DFT results

Calculations on LiFe3O4 (P-1, #2) with r²SCAN+U shifted to the HSE06 gap yield a long-wavelength index of refraction of 2.42, an electronic contribution to the dielectric constant of 5.85, an index of refraction at 589 nm of 2.51, a zero-frequency electronic birefringence Δn(0) of 0.398, a Δn at 589 nm of 1.086 and a lowest photon energy with direct absorption coefficient α_dir ≥ 1 μm⁻¹ of 1.40 eV.

Calculations on Li6TiI8 (R-3m) with r²SCAN+U+rVV10 shifted to the HSE06 gap yield a long-wavelength index of refraction of 2.03, an electronic contribution to the dielectric constant of 4.11, an index of refraction at 589 nm of 2.09, an Abbe no. of 24, a lowest photon energy with direct absorption coefficient α_dir ≥ 1 μm⁻¹ of 4.07 eV and a calculated E_onset − Eg of 1.32 eV.

With r²SCAN shifted to the HSE06 gap, we obtain for Rb3Gd(PO4)2 (P-3m1, #164) a long-wavelength index of refraction of 1.60, an electronic contribution to the dielectric constant of 2.56, an index of refraction at 589 nm of 1.61, a zero-frequency electronic birefringence Δn(0) of 0.008, a Δn at 589 nm of 0.008 and an Abbe no. of 76.

Calculations on TlCdO(PO4) (C2/c) with r²SCAN shifted to the HSE06 gap yield a long-wavelength index of refraction of 1.88, an electronic contribution to the dielectric constant of 3.55, an index of refraction at 589 nm of 1.92, a zero-frequency electronic birefringence Δn(0) of 0.108, a Δn at 589 nm of 0.119 and an Abbe no. of 30.

Calculations on Fr2KInCl6 (Fm-3m, #225) with r²SCAN+rVV10 shifted to the HSE06 gap yield a long-wavelength index of refraction of 1.69, an electronic contribution to the dielectric constant of 2.85, an index of refraction at 589 nm of 1.71, an Abbe no. of 45, a lowest photon energy with direct absorption coefficient α_dir ≥ 1 μm⁻¹ of 5.43 eV and a calculated E_onset − Eg of 0.30 eV.

With r²SCAN shifted to the HSE06 gap, we obtain for SrO2 (Pnma) a long-wavelength index of refraction of 1.69, an electronic contribution to the dielectric constant of 2.86, an index of refraction at 589 nm of 1.71, a zero-frequency electronic birefringence Δn(0) of 0.175, a Δn at 589 nm of 0.180 and an Abbe no. of 54.

With r²SCAN+rVV10 shifted to the HSE06 gap, we obtain for BaZnSe2 (P42/m, #84) a long-wavelength index of refraction of 2.13, an electronic contribution to the dielectric constant of 4.55, an index of refraction at 589 nm of 2.24, a zero-frequency electronic birefringence Δn(0) of 0.019, a Δn at 589 nm of 0.022 and an Abbe no. of 13.

With r²SCAN shifted to the HSE06 gap, we obtain for Ba3Pa2As2O5 (I4/mmm, #139) a long-wavelength index of refraction of 2.47, an electronic contribution to the dielectric constant of 6.11, an index of refraction at 589 nm of 2.91, a zero-frequency electronic birefringence Δn(0) of 0.258, a Δn at 589 nm of 0.370 and a lowest photon energy with direct absorption coefficient α_dir ≥ 1 μm⁻¹ of 2.13 eV.

With r²SCAN shifted to the HSE06 gap + spin-orbit coupling, we obtain for Cs2BiInBr6 (P21/c, #14) a long-wavelength index of refraction of 2.65, an electronic contribution to the dielectric constant of 7.04, an index of refraction at 589 nm of 2.21, a zero-frequency electronic birefringence Δn(0) of 0.234, a Δn at 589 nm of 0.432 and a lowest photon energy with direct absorption coefficient α_dir ≥ 1 μm⁻¹ of 0.54 eV.

With r²SCAN shifted to the HSE06 gap, we obtain for CdGeIrO6 (P-31c) a long-wavelength index of refraction of 2.67, an electronic contribution to the dielectric constant of 7.11, an index of refraction at 589 nm of 3.72, a zero-frequency electronic birefringence Δn(0) of 0.449, a Δn at 589 nm of 1.432 and a lowest photon energy with direct absorption coefficient α_dir ≥ 1 μm⁻¹ of 1.75 eV.

Calculations on Li7Ti5O12 (P1, #1) with r²SCAN+U shifted to the HSE06 gap yield a long-wavelength index of refraction of 2.24, an electronic contribution to the dielectric constant of 5.02, an index of refraction at 589 nm of 2.92, a zero-frequency electronic birefringence Δn(0) of 0.359, a Δn at 589 nm of 1.191 and a lowest photon energy with direct absorption coefficient α_dir ≥ 1 μm⁻¹ of 1.85 eV.

With r²SCAN+U shifted to the HSE06 gap, we obtain for Fe2TiO5 (C2/c, #15) a long-wavelength index of refraction of 2.35, an electronic contribution to the dielectric constant of 5.53, an index of refraction at 589 nm of 2.48, a zero-frequency electronic birefringence Δn(0) of 0.108, a Δn at 589 nm of 0.113 and an Abbe no. of 13. Experiment gives Fe2TiO5 (pseudobrookite, Cmcm) a refractive index of 2.39 (at 589 nm).

With r²SCAN shifted to the HSE06 gap, we obtain for Cs3ZnF5 (I4/mcm, #140) a long-wavelength index of refraction of 1.51, an electronic contribution to the dielectric constant of 2.27, an index of refraction at 589 nm of 1.52, a zero-frequency electronic birefringence Δn(0) of 0.002, a Δn at 589 nm of 0.002 and an Abbe no. of 79.

With r²SCAN+U shifted to the HSE06 gap, we obtain for La2NiRhO6 (P21/c, #14) a long-wavelength index of refraction of 2.64, an electronic contribution to the dielectric constant of 6.96, an index of refraction at 589 nm of 1.87, a zero-frequency electronic birefringence Δn(0) of 0.266, a Δn at 589 nm of 0.707 and a lowest photon energy with direct absorption coefficient α_dir ≥ 1 μm⁻¹ of 1.65 eV.

With r²SCAN shifted to the HSE06 gap, we obtain for BaEu6H2Si3B6O26 (P6mm, #183) a long-wavelength index of refraction of 1.82, an electronic contribution to the dielectric constant of 3.31, an index of refraction at 589 nm of 1.87, a zero-frequency electronic birefringence Δn(0) of 0.081, a Δn at 589 nm of 0.116 and an Abbe no. of 16.

With r²SCAN+U+rVV10 shifted to the HSE06 gap, we obtain for Zn2MnBr6 (Ibam, #72) a long-wavelength index of refraction of 1.84, an electronic contribution to the dielectric constant of 3.39, an index of refraction at 589 nm of 1.88, a zero-frequency electronic birefringence Δn(0) of 0.039, a Δn at 589 nm of 0.041 and an Abbe no. of 29.

With r²SCAN shifted to the HSE06 gap, we obtain for HfTiSi2O8 (I-4m2, #119) a long-wavelength index of refraction of 2.01, an electronic contribution to the dielectric constant of 4.05, an index of refraction at 589 nm of 2.06, a zero-frequency electronic birefringence Δn(0) of 0.064, a Δn at 589 nm of 0.067 and an Abbe no. of 29.

Calculations on Li8OsO6 (P-1, #2) with r²SCAN shifted to the HSE06 gap yield a long-wavelength index of refraction of 1.90, an electronic contribution to the dielectric constant of 3.61, an index of refraction at 589 nm of 2.19, a zero-frequency electronic birefringence Δn(0) of 0.042, a Δn at 589 nm of 0.584 and a lowest photon energy with direct absorption coefficient α_dir ≥ 1 μm⁻¹ of 2.07 eV.

Calculations on Fe(TeO3)F (P21/c, #14) with r²SCAN+U shifted to the HSE06 gap yield a long-wavelength index of refraction of 2.04, an electronic contribution to the dielectric constant of 4.14, an index of refraction at 589 nm of 2.11, a zero-frequency electronic birefringence Δn(0) of 0.146, a Δn at 589 nm of 0.172 and an Abbe no. of 17.

Calculations on MnP2O8 (C2/c) with r²SCAN+U shifted to the HSE06 gap yield a long-wavelength index of refraction of 1.88, an electronic contribution to the dielectric constant of 3.53, an index of refraction at 589 nm of 1.96, a zero-frequency electronic birefringence Δn(0) of 0.151, a Δn at 589 nm of 0.178 and an Abbe no. of 14.

With r²SCAN+rVV10 shifted to the HSE06 gap, we obtain for K2ThSnS4 (P2/m, #10) a long-wavelength index of refraction of 2.43, an electronic contribution to the dielectric constant of 5.88, an index of refraction at 589 nm of 2.63, a zero-frequency electronic birefringence Δn(0) of 0.299, a Δn at 589 nm of 0.419 and a lowest photon energy with direct absorption coefficient α_dir ≥ 1 μm⁻¹ of 2.82 eV.

Calculations on TlBO2 (P41, #76) with r²SCAN shifted to the HSE06 gap yield a long-wavelength index of refraction of 1.97, an electronic contribution to the dielectric constant of 3.87, an index of refraction at 589 nm of 2.04, a zero-frequency electronic birefringence Δn(0) of 0.065, a Δn at 589 nm of 0.084 and an Abbe no. of 18.

With r²SCAN+rVV10 shifted to the HSE06 gap, we obtain for C14H13BrN2PdS (P-1, #2) a long-wavelength index of refraction of 2.09, an electronic contribution to the dielectric constant of 4.37, an index of refraction at 589 nm of 2.40, a zero-frequency electronic birefringence Δn(0) of 0.767, a Δn at 589 nm of 1.275 and a lowest photon energy with direct absorption coefficient α_dir ≥ 1 μm⁻¹ of 2.36 eV.

With r²SCAN+rVV10 shifted to the HSE06 gap, we obtain for Tl3SbBr6 (P42/m, #84) a long-wavelength index of refraction of 2.40, an electronic contribution to the dielectric constant of 5.76, an index of refraction at 589 nm of 2.61, a zero-frequency electronic birefringence Δn(0) of 0.053, a Δn at 589 nm of 0.060 and an Abbe no. of 7.1.

Calculations on Ca2CrZrO6 (P21/c) with r²SCAN+U shifted to the HSE06 gap yield a long-wavelength index of refraction of 2.20, an electronic contribution to the dielectric constant of 4.85, an index of refraction at 589 nm of 2.38, a zero-frequency electronic birefringence Δn(0) of 0.114, a Δn at 589 nm of 0.199 and a lowest photon energy with direct absorption coefficient α_dir ≥ 1 μm⁻¹ of 2.55 eV.

Calculations on Mg2MnTaO6 (P1, #1) with r²SCAN+U shifted to the HSE06 gap yield a long-wavelength index of refraction of 2.05, an electronic contribution to the dielectric constant of 4.19, an index of refraction at 589 nm of 2.12, a zero-frequency electronic birefringence Δn(0) of 0.142, a Δn at 589 nm of 0.173 and a lowest photon energy with direct absorption coefficient α_dir ≥ 1 μm⁻¹ of 2.90 eV.

With r²SCAN shifted to the HSE06 gap, we obtain for K4Ac3BiO8 (R-3m) a long-wavelength index of refraction of 1.95, an electronic contribution to the dielectric constant of 3.82, an index of refraction at 589 nm of 2.01, a zero-frequency electronic birefringence Δn(0) of 0.116, a Δn at 589 nm of 0.131 and an Abbe no. of 23.

With r²SCAN shifted to the HSE06 gap + spin-orbit coupling, we obtain for Rb4SrU3S12 (Im-3m, #229) a long-wavelength index of refraction of 2.94, an electronic contribution to the dielectric constant of 8.65, an index of refraction at 589 nm of 2.54, a lowest photon energy with direct absorption coefficient α_dir ≥ 1 μm⁻¹ of 1.05 eV, a calculated E_onset − Eg of 0.04 eV and a lowest photon energy with direct absorption coefficient α_dir ≥ 10 μm⁻¹ of 1.15 eV.

Calculations on RaNi2F6 (P-31m, #162) with r²SCAN+U shifted to the HSE06 gap yield a long-wavelength index of refraction of 1.50, an electronic contribution to the dielectric constant of 2.26, an index of refraction at 589 nm of 1.51, a zero-frequency electronic birefringence Δn(0) of 0.000, a Δn at 589 nm of 0.000 and an Abbe no. of 78.

Calculations on DyOF (R-3m, #166) with r²SCAN shifted to the HSE06 gap yield a long-wavelength index of refraction of 1.78, an electronic contribution to the dielectric constant of 3.16, an index of refraction at 589 nm of 1.80, a zero-frequency electronic birefringence Δn(0) of 0.025, a Δn at 589 nm of 0.027 and an Abbe no. of 62.

With r²SCAN+rVV10 shifted to the HSE06 gap, we obtain for Cs2YbCl4 (I4/mmm, #139) a long-wavelength index of refraction of 1.64, an electronic contribution to the dielectric constant of 2.71, an index of refraction at 589 nm of 1.68, a zero-frequency electronic birefringence Δn(0) of 0.017, a Δn at 589 nm of 0.026 and an Abbe no. of 21.

With r²SCAN+U shifted to the HSE06 gap, we obtain for FeOF (P42/m) a long-wavelength index of refraction of 1.99, an electronic contribution to the dielectric constant of 3.95, an index of refraction at 589 nm of 2.07, a zero-frequency electronic birefringence Δn(0) of 0.096, a Δn at 589 nm of 0.107 and an Abbe no. of 16.